Y3AuO6 (space group P-1, #2) | DFT-r2SCAN | unit cell volume: 135.4 Å³ | number of atoms in the cell: 10
ordered Ge0.125Si0.875 (space group P-43m, #215) | optB86b-vdW | unit cell volume (8 atoms): 164.9 Å³
wurtzite AlN (space group P6_3mc, #186) | PBE+D3(BJ) | unit cell volume (Z = 2): 41.53 Å³ | volume per atom: 10.38 Å³
orthorhombic V2O5 (space group Pmmn, #59) | r2SCAN+rVV10 | unit-cell volume: 172.6 Å³ | number of atoms in the cell: 14 | volume per atom: 12.33 Å³
ZrCrAs (space group Pnma) | DFT-PBEsol | unit-cell volume (12 atoms): 189.3 Å³ | volume per atom: 15.78 Å³
SnSi2O6 (space group C222, #21) | DFT-PBE | unit cell volume: 299.9 Å³ | number of atoms in the cell: 18
Co2Ni2IrAl5 (space group C2/m) | MACE-MPA-0 (machine-learned potential) | conventional cell volume: 245.8 Å³ | number of atoms in the cell: 20
Au2O3Cl (space group R-3m, #166) | SevenNet-0 (machine-learned potential) | volume of the unit cell (hexagonal axes, 36 atoms): 580.4 Å³